First-principles data

When Na4SrSI4 in I4/mmm is calculated with DFT-r2SCAN, the theoretical band gap is 3.73 eV.